Calculated properties

Task: estimate the DFT (PBEsol) result for YFe2GaC [Cmcm].
Answer: modulus of rigidity 62 GPa and E 163 GPa